Crystal	Space group	Functional	Result
CClN	No. 107	rVV10	unit cell volume (Z = 2) 135.0 Å³
Ba2Sr2AsSbI2	P2/m	r2SCAN+D3(BJ)-ATM	volume of the conventional unit cell (Z = 1) 327.4 Å³; volume per atom 40.93 Å³
MgSnO	No. 139	r2SCAN+rVV10	cell volume (Z = 4) 197.9 Å³; volume per atom 16.49 Å³
MnVSe<sub>3</sub>	No. 11	r2SCAN+rVV10	volume of the conventional unit cell (Z = 2) 203.0 Å³
Mn<sub>3</sub>Al<sub>3</sub>SiGe<sub>2</sub>	No. 42	hybrid DFT (HSE06)	unit-cell volume 443.4 Å³; number of formula units Z 4
Pd<sub>4</sub>GeSi	No. 123	DFT (PBEsol)	unit cell volume 93.74 Å³; number of formula units Z 1
NbRu<sub>2</sub>Al<sub>3</sub>	No. 123	DFT (PBEsol)	volume of the unit cell (6 atoms) 85.77 Å³
Al<sub>8</sub>N<sub>2</sub>AsP<sub>3</sub>Sb<sub>2</sub>	No. 5	DFT (r2SCAN)	unit cell volume (32 atoms) 614.8 Å³
Ca<sub>2</sub>MnIr<sub>3</sub>	No. 166	DFT (r2SCAN)	conventional cell volume (hexagonal axes) 320.9 Å³; number of formula units Z 3
TiWGe<sub>2</sub>Sb<sub>2</sub>	No. 99	DFT (r2SCAN)	cell volume V (Z = 1) 110.1 Å³
TaW7	P4/mmm	EAM (force field)	conventional cell volume (Z = 1) 128.4 Å³
Cu<sub>2</sub>CdGeSe<sub>2</sub>Te<sub>2</sub>	No. 42	DFT (r2SCAN)	unit cell volume (32 atoms) 826.8 Å³; volume per atom 25.84 Å³
Cd<sub>3</sub>Pb<sub>2</sub>Sn<sub>3</sub>S<sub>8</sub>	No. 25	DFT (r2SCAN)	unit cell volume (16 atoms) 378.3 Å³; volume per atom 23.65 Å³
MgCd<sub>3</sub>Se<sub>4</sub>	No. 156	DFT (PBE)	unit cell volume 232.8 Å³; number of formula units Z 1
elpasolite Cs<sub>2</sub>NaLaCl<sub>6</sub>	-	DFT (PBEsol)	volume of the conventional unit cell 1299 Å³; number of formula units Z 4
Ga11RuSe30	P1	r2SCAN+rVV10	unit cell volume (Z = 1) 1047 Å³